Calculated properties

Compound; Symmetry; Case; Theory; Lowest optical phonon at the zone centre (negative if imaginary) [cm⁻¹]
Al4CdAs4Te; R3m; lattice parameters set to CdAl4P4Te values; PET-OMAD-S (machine-learned potential); 15.29